Calculated properties

Mg6PdSb2 (magnesium palladium antimonide) [P-62m, hexagonal] by r2SCAN => bulk modulus K 53 GPa
Ca4SSe3 [Cmmm, orthorhombic] by B3PW91 => theoretical Eg (direct) 3.462 eV
intermetallic LaAu4In [F-43m, cubic] by HSE06 => theoretical Eg (with SOC) 0.00 eV
Ba3SrTi4O12 [I4mm] by r2SCAN => Vzz(Sr) 0.36 ×10²¹ V/m², Sr-site field-gradient asymmetry parameter 0.00, modulus of the strontium nuclear quadrupole coupling e²Qq/h 2.67 MHz, highest ν_NQR(Sr) 0.445 MHz, Vzz(Ti) 1.55 ×10²¹ V/m², Ti-site field-gradient asymmetry parameter 0.24
HfCrSi (hafnium chromium silicide) [P4/nmm, tetragonal] by r2SCAN => heat of formation -0.6 eV/atom
CoNi2Ga6 [P-3m1], neutral Co-on-Ni antisite, 36-atom cell, from the pure elements by PBEsol => E_form 0.4 eV
K2DyHoO4 (potassium dysprosium holmium oxide) [P2/m, monoclinic] by r2SCAN => atomic volume 16 A^3/atom
Ga2S3 [Cm], at 600 K by r²SCAN+rVV10 => median MFP of heat-carrying phonons 30 nm, median phonon group velocity (heat-carrying modes) 2.3 km/s, median phonon lifetime (heat-carrying modes) 12 ps
Cs3LiMg2Br8 [P-3m1] by r²SCAN+rVV10 => ⟨q_Bader⟩(Cs) 0.86 e, ⟨q_Bader⟩(Li) 0.92 e, ⟨q_Bader⟩(Mg) 1.69 e, ⟨q_Bader⟩(Br) -0.86 e
DyIr2Si2 (dysprosium iridium silicide) [I4/mmm, tetragonal] by r2SCAN => heat of formation -1.2 eV/atom
Ba2ZrTe4 (barium zirconium telluride) [P21/m, monoclinic] by r²SCAN+rVV10 => energy separation ΔE to the next valence band 0.05 eV
GeMnS4 [C2/m, monoclinic], ultrathin sheet, N = 2 layers by LDA => cleavage energy Ecl 0.3 J/m²
KSc2F7 (potassium scandium fluoride) [Cmmm, orthorhombic], Ba-on-K substitution (Ba_{K}), at the allowed chemical potentials that minimize its formation energy by r²SCAN with HSE06 band edges (remark: further charges may be stable; Its formation energy is below zero at every Fermi level, so either the crystal takes up this defect in bulk, or a competing phase that would limit it isn't listed) => formation energy (charge +1, Fermi level at VBM) -7.17 eV, formation energy (charge 0, Fermi level at VBM) -0.46 eV
La4InAlTiTa4O20 [P-1], (001) surface by r2SCAN => surface energy 0.0 J/m²
Cu3Ga3Se8Si [P-4, tetragonal], Sn-on-Ga substitution (Sn_{Ga}), 2g (0, 0.5, 0.74), in the defect's most favourable growth limit by r²SCAN with HSE06 band edges => formation energy for EF in the middle of the band gap 0.66 eV
orpiment (diarsenic trisulfide) [P21/c, monoclinic] by optB86b-vdW => theoretical direct gap Eg^dir 1.87 eV; vs expt.: As2S3 (phase not stated): smallest direct gap 2.9 eV (single crystal, optical absorption and reflectivity)
TiZnGa2 [P4/mmm] by r2SCAN => dNN(Ti–Ga) 2.75 Å, dNN(Zn–Ga) 2.75 Å
β-ThCl4(001) on top of cubic Si(100) by r²SCAN+rVV10 => smallest cross-interface atomic separation 2.19 Å, interfacial dipole -0.175 eV
(203)-oriented cupric nitrate surface [P41212, tetragonal] by r²SCAN+U+rVV10 => surface energy 0.0 J/m²
SrAgBiCl6 (strontium silver bismuth chloride) [P-31c, trigonal] by r²SCAN+rVV10 => band center ε_3p − E_VBM of occupied Cl states -2.36 eV
NbCo2B4 [Immm] by r2SCAN => R at λ = 450 nm 48 %, R at λ = 550 nm 53 %, R at λ = 633 nm 57 %, R at λ = 650 nm 57 %
BCuHg2Se4 [I-4, tetragonal], hole carriers by r²SCAN+SOC (remark: The undoped crystal's own electrons and holes change the coefficient by 10 μV/K or more up to 10¹⁹ per cm³ at 300 K, up to 10²⁰ at 600 K and up to 10²⁰ at 900 K, and the second set's often at heavier doping and lower temperature too. Those values, of which some even have their sign reversed, hang on the gap, and on giving electrons and holes the same relaxation time. r2SCAN usually makes a gap too narrow) => (PF/τ)_max (300 K) 14 ×10¹⁰ W/(m K² s), (PF/τ)_max (600 K) 42 ×10¹⁰ W/(m K² s), (PF/τ)_max (900 K) 60 ×10¹⁰ W/(m K² s)
Cs3TlTh2Te6 (cesium thallium thorium telluride) [C2/m, monoclinic] by r²SCAN+rVV10 => b-axis electron effective mass 0.40 mₑ, electron effective mass along the c axis 0.72 mₑ, electron effective mass perpendicular to the bc plane 32 mₑ
YSeH [P-6m2] by r2SCAN => photon energy at which the absorption coefficient reaches 10 μm⁻¹ 3.339 eV, reflectance (589 nm) 26.01 %, optical constant n at 589 nm 3.082, extinction coefficient at 589 nm 0.000, optical constant n at 193 nm 1.891, extinction coefficient at 193 nm 2.323